First-principles data

compound	symmetry	method	volume of the unit cell (Z = 2) [Å³]
TaMoSi2N5	P-6m2	r²SCAN	191.7